Calculated properties

| crystal | symmetry | functional | result |
|---|---|---|---|
| CsK2Au3Bi2 | R-3m, #166 | r²SCAN+rVV10 | heat of formation -0.44 eV atom⁻¹ |
| Ba4Se3S | Pmmm | r²SCAN + spin-orbit coupling | valence-band spin splitting 0.00 meV; linear-in-k valence-band spin-splitting parameter 0.00 eV Å; CB spin splitting 0.00 meV; coefficient α of the linear-in-k spin splitting in the conduction band 0.00 eV Å |